Crystal; Space group; Method; Result
Co3PdV12; #202; r2SCAN; "unit-cell volume 811.1 Å³; number of atoms in the cell 64"
IrSi2Ti; #47; PBEsol; "unit cell volume (4 atoms) 53.93 Å³; volume per atom 13.48 Å³"
Ba2LaTe3; #164; r2SCAN+rVV10; "conventional cell volume 235.9 Å³; number of formula units Z 1; volume per atom 39.32 Å³"
ordered Y3Zn2Al0.5Ga0.5; #12; SOGGA11; cell volume (24 atoms) 584.8 Å³